| formula | theory | shortest distance across the interface [Å] | interface dipole [eV] |
|---|---|---|---|
| NbPd3(001)/NbRuSb(100) interface | r2SCAN+rVV10 | 2.55 | 0.85 |